Calculated properties

With r2SCAN, we obtain for V5WSi2 [P-4m2] an energy above hull of 2 meV/atom, a cohesive energy of 5.56 eV/atom, a states at Fermi level of 1.13 per eV per atom, an unenhanced Sommerfeld coefficient of 21.28 mJ/(mol K²), a density of 7.82 g/cm³ and a formation energy with spin-orbit coupling of -0.471 eV/atom.
Calculations on CrAuSn$_4$ [P4/mcc] with r2SCAN yield an energy above hull of 89 meV/atom, a cohesive energy of 3.29 eV/atom, a states at Fermi level of 0.39 per eV per atom, an unenhanced Sommerfeld coefficient of 5.58 mJ/(mol K²), a density of 8.86 g/cm³ and a formation energy with spin-orbit coupling of 0.040 eV/atom.
With r2SCAN, we obtain for ThPuS2 [R-3m] an energy above hull of 16 meV/atom, a cohesive energy of 5.88 eV/atom, a states at Fermi level of 0.55 per eV per atom, an unenhanced Sommerfeld coefficient of 5.16 mJ/(mol K²), a density of 9.80 g/cm³ and a formation energy with spin-orbit coupling of -2.072 eV/atom.
Calculations on Zr4FeCoAs2 [Pm] with r2SCAN yield an energy above hull of 99 meV/atom, a cohesive energy of 5.49 eV/atom, a states at Fermi level of 0.54 per eV per atom, an unenhanced Sommerfeld coefficient of 10.24 mJ/(mol K²) and a density of 7.31 g/cm³.
With r2SCAN, we obtain for YPdAl4Ge2 [R-3m] an energy above hull of 0.0 meV/atom, a cohesive energy of 4.40 eV/atom, a states at Fermi level of 0.19 per eV per atom, an unenhanced Sommerfeld coefficient of 3.52 mJ/(mol K²) and a density of 4.80 g/cm³.
With r2SCAN, we obtain for CaAu$_3$Si [P4/nmm] an energy above hull of 5 meV/atom, a cohesive energy of 3.96 eV/atom, a states at Fermi level of 0.41 per eV per atom, an unenhanced Sommerfeld coefficient of 4.75 mJ/(mol K²), a density of 10.74 g/cm³ and a formation energy with spin-orbit coupling of -0.567 eV/atom.
With r2SCAN, we obtain for Ca5Mg19Si12 [P-62m] an energy above hull of 39 meV/atom, a cohesive energy of 3.04 eV/atom, a states at Fermi level of 0.09 per eV per atom, an unenhanced Sommerfeld coefficient of 7.9 mJ/(mol K²) and a density of 2.16 g/cm³.
Calculations on BaPd$_2$Ga$_2$ [I4/mmm] with r2SCAN yield an energy above hull of 35 meV/atom, a cohesive energy of 3.89 eV/atom, a states at Fermi level of 0.52 per eV per atom, an unenhanced Sommerfeld coefficient of 6.15 mJ/(mol K²) and a density of 7.35 g/cm³.
With r2SCAN, we obtain for Mg$_7$Cu$_2$Ga$_2$ [C2/m] an energy above hull of 79 meV/atom, a cohesive energy of 2.38 eV/atom, a states at Fermi level of 0.33 per eV per atom, an unenhanced Sommerfeld coefficient of 8.6 mJ/(mol K²) and a density of 3.54 g/cm³.
With r2SCAN, we obtain for Ir2FeGa [I4/mmm] an energy above hull of 0.0 meV/atom, a cohesive energy of 5.79 eV/atom, a states at Fermi level of 0.43 per eV per atom, an unenhanced Sommerfeld coefficient of 4.08 mJ/(mol K²), a density of 15.45 g/cm³ and a formation energy with spin-orbit coupling of -0.329 eV/atom.
With r2SCAN, we obtain for Y3Sc2In3 [Immm] an energy above hull of 79 meV/atom, a cohesive energy of 3.92 eV/atom, a states at Fermi level of 0.83 per eV per atom, an unenhanced Sommerfeld coefficient of 15.60 mJ/(mol K²) and a density of 5.55 g/cm³.
Calculations on Rh$_6$PdPt$_5$ [Immm] with r2SCAN yield an energy above hull of 29 meV/atom, a cohesive energy of 5.43 eV/atom, a states at Fermi level of 1.64 per eV per atom, an unenhanced Sommerfeld coefficient of 46.3 mJ/(mol K²), a density of 16.25 g/cm³ and a formation energy with spin-orbit coupling of -0.011 eV/atom.